DFT results

- RuCoNiAl6 in No. 156: PBEsol volume of the unit cell (9 atoms) 137.8 Å³
- LiF in Fm-3m: PBEsol volume of the unit cell (Z = 4) 63.92 Å³